DFT results

| formula | symmetry | method | result |
|---|---|---|---|
| Ag₃N₃O₆SC | P1̄ | r²SCAN | average Bader volume of Ag 18.8 Å3; average Bader volume of C 10.4 Å3; average Bader volume of N 9.1 Å3; average Bader volume of S 20.0 Å3; average Bader volume of O 13.3 Å3 |
| TiBaTe₃ | P6₃/mmc | r2SCAN+rVV10 | average Bader volume of Ba 29.5 Å3; average Bader volume of Ti 10.8 Å3; average Bader volume of Te 39.6 Å3 |
| Tm2Mo2C3 | C2/m | r²SCAN | average Bader volume of Tm 14.4 Å3; average Bader volume of Mo 16.1 Å3; average Bader volume of C 13.1 Å3 |
| Zr₂CuNaF₁₁ | P1̄ | r2SCAN+U | average Bader volume of Na 8.3 Å3; average Bader volume of Cu 9.2 Å3; average Bader volume of Zr 9.5 Å3; average Bader volume of F 15.5 Å3 |
| Zr₄AsN₃ | P6₃/mmc | r²SCAN | average Bader volume of Zr 12.4 Å3; average Bader volume of As 22.5 Å3; average Bader volume of N 13.0 Å3 |
| MnAg₇F₁₂ | P1̄ | r2SCAN+U | average Bader volume of Ag 17.4 Å3; average Bader volume of Mn 6.3 Å3; average Bader volume of F 12.2 Å3 |
| dicesium sodium hexacyanocobaltate | P2₁/c | r²SCAN | average Bader volume of Cs 40.2 Å3; average Bader volume of Na 8.6 Å3; average Bader volume of Co 7.7 Å3; average Bader volume of C 10.5 Å3; average Bader volume of N 23.9 Å3 |
| AlCuBa₂ | Amm2 | r²SCAN | average Bader volume of Ba 34.7 Å3; average Bader volume of Cu 36.4 Å3; average Bader volume of Al 31.9 Å3 |
| Y2Ni4RhSi3 | P-4m2 | r²SCAN | average Bader volume of Y 14.2 Å3; average Bader volume of Ni 14.4 Å3; average Bader volume of Rh 18.0 Å3; average Bader volume of Si 15.2 Å3 |
| Al₄Si | I4/m | r²SCAN | average Bader volume of Al 13.6 Å3; average Bader volume of Si 22.8 Å3 |
| CoWY₂Si₂C | Cm | r²SCAN | average Bader volume of Y 14.8 Å3; average Bader volume of W 18.4 Å3; average Bader volume of Co 13.9 Å3; average Bader volume of Si 20.1 Å3; average Bader volume of C 13.6 Å3 |
| Rh₄HfMgSc₂ | R3̄m | r²SCAN | average Bader volume of Sc 9.9 Å3; average Bader volume of Mg 5.5 Å3; average Bader volume of Hf 12.9 Å3; average Bader volume of Rh 23.0 Å3 |